Calculated properties

MnCo4Ni4 (I4/mmm, tetragonal) | PET-OMat-S (machine-learned potential) | unit cell volume (18 atoms) 198.5 Å³ | volume per atom 11.03 Å³
LaCuCoSn2 (P4/nmm, tetragonal) | PBE | unit cell volume (10 atoms) 211.2 Å³
LuHf2ZrN5 (Cmc2_1, orthorhombic) | r2SCAN | unit-cell volume (36 atoms) 447.8 Å³ | volume per atom 12.44 Å³
orthorhombic PdSn | r2SCAN | cell volume 155.8 Å³ | number of formula units Z 4 | volume per atom 19.48 Å³
Ni2RhGe (Fmmm, orthorhombic) | r2SCAN | unit cell volume (32 atoms) 388.5 Å³
HfNbSi2C4 (P3m1, trigonal) | r2SCAN | conventional cell volume 101.4 Å³ | number of atoms in the cell 8
MoAg7 (I4/mmm) | PBEsol (remark: not the ground state; doubtful) | conventional cell volume 269.4 Å³ | number of atoms in the cell 16
ScPd4Ag (C2/m, monoclinic) | r2SCAN | unit cell volume 190.6 Å³ | number of formula units Z 2
Ag2CoSiO4 (I-42m, tetragonal) | SevenNet-0 (machine-learned potential) | unit cell volume 214.4 Å³ | number of atoms in the cell 16
CaCuMgVSe4 (P-1, triclinic) | r2SCAN | volume of the unit cell 1793 Å³ | number of formula units Z 10
Co2CuAl4 (I4/mmm, tetragonal) | MACE-MPA-0 (machine-learned potential) | conventional cell volume (Z = 2) 188.9 Å³ | volume per atom 13.49 Å³
MoFeB (Pnma, orthorhombic) | r2SCAN | volume of the conventional unit cell 126.0 Å³ | number of formula units Z 4
SnSi3 (R3m, rhombohedral) | PBE | unit cell volume (hexagonal axes, 12 atoms) 287.7 Å³
ScSn2Bi3 (R-3m) | r2SCAN+rVV10 | unit-cell volume (hexagonal axes, 18 atoms) 543.1 Å³
Al2Ru (P-3m1, trigonal) | PBEsol | conventional cell volume (Z = 1) 44.13 Å³ | volume per atom 14.71 Å³
GST-124 (I-4m2, tetragonal) | LDA | unit-cell volume 427.5 Å³ | number of atoms in the cell 14
Ag2HgSiSeS3 (Cm) | HSE06 | cell volume 374.2 Å³ | number of atoms in the cell 16
C6H18Cr2N12 (R-3, rhombohedral) | rVV10 | conventional cell volume (hexagonal axes) 1157 Å³ | number of formula units Z 3 | volume per atom 10.15 Å³
V3TiC2Ge2 (P3m1, trigonal) | vdW-DF2 | unit-cell volume (8 atoms) 105.0 Å³
IrSeI (P3m1) | r2SCAN+rVV10 | volume of the unit cell (Z = 1) 73.08 Å³
LiSbSe2 (R-3m, rhombohedral) | PBEsol | cell volume (hexagonal axes, 12 atoms) 268.3 Å³
cristobalite-like boron orthophosphate | r2SCAN0 | unit-cell volume (Z = 2) 125.0 Å³
Ti2CrGe (F-43m, cubic) | r2SCAN | unit-cell volume 243.2 Å³ | number of atoms in the cell 16 | volume per atom 15.20 Å³
B11 TiAu (P4/nmm) | LDA | volume of the unit cell (Z = 2) 64.40 Å³ | volume per atom 16.10 Å³
Ga2AlTe3 (C2/m) | r2SCAN+rVV10 | volume of the conventional unit cell (Z = 4) 740.4 Å³
Hg6S5Se (C222, orthorhombic) | r2SCAN | unit cell volume (Z = 2) 638.4 Å³
GeNb2O7 (P2_1/c, monoclinic) | r2SCAN+rVV10 | unit cell volume 881.6 Å³ | number of formula units Z 8
Er2Ir2Al (Immm, orthorhombic) | r2SCAN | volume of the conventional unit cell (10 atoms) 195.8 Å³
Sc2Ge2Te5 (P-3m1, trigonal) | r2SCAN+rVV10 | conventional cell volume 256.5 Å³ | number of atoms in the cell 9 | volume per atom 28.50 Å³
Be2Zn2SeS3 (C2, monoclinic) | r2SCAN | unit cell volume 280.0 Å³ | number of atoms in the cell 16 | volume per atom 17.50 Å³
Fe5Pt4Ni (Pmmm, orthorhombic) | PBEsol | unit cell volume (Z = 1) 129.4 Å³
Sr2HfZrO6 (Amm2, orthorhombic) | LDA | volume of the unit cell 273.1 Å³ | number of atoms in the cell 20